First-principles data

DFT-r2SCAN predicts that monoclinic Ir2Al9 in #14 has a free-carrier plasma frequency of 3.05 eV, a r.m.s. Fermi speed of 5.25 ×10⁵ m/s, a ρλ of 30.3 ×10⁻¹⁶ Ω m², a plasma frequency along the direction where it is lowest of 2.42 eV, a max. plasma freq. of 3.69 eV and a ρλ product along the best axis of 22.6 ×10⁻¹⁶ Ω m². r2SCAN+rVV10 gives orthorhombic YAsS3 in #40 (for T = 300 K) an a-axis phonon thermal conductivity κ_ph of 1.4 W/m·K, a κ_L,b of 1.4 W/m·K and a lattice part of the thermal conductivity along c of 0.97 W/m·K. DFT-r2SCAN predicts that cubic CaY2O4 in #227 has an n-type DOS effective mass of 1.2 m_e, a conduction-band effective DOS at 300 K of 3.3e+19 cm⁻³, a gap to the next-higher conduction band of 0.00 eV, an effective mass of holes of 2.0 m_e, a DOS effective mass m*_DOS (holes) of 8.5 m_e and an effective density of states for holes at T = 300 K of 6.2e+20 cm⁻³. DFT-r2SCAN predicts that tetragonal zinc(II) sulfate (ZnSO4) in #82 has a single-crystal elastic constant C16 of -0.9 GPa.